First-principles data

Formula	Symmetry	Case	Method	Result
V3MoRu	C2/m, #12	-	r²SCAN	elastic constant C44 123 GPa; elastic constant C55 134 GPa; elastic constant C66 120 GPa; elastic constant C15 18.6 GPa; elastic constant C25 -30.0 GPa; elastic constant C35 11.3 GPa
KZnSb(11-20) surface	P63/mmc, #194	6.7 Å thin film	HSE06	computed smallest valence-to-conduction band gap at the same k-point 1.428 eV